Calculated properties

When MgSiB<sub>4</sub> in No. 65 is calculated with WC (remark: doubtful: it includes the strain energy of another functional's geometry), the relative energy vs. P6/mmm ordering is -7.415 meV/atom.